1. TiWZrC₂ [R3m, rhombohedral]: SCAN calculated band gap 0.0 eV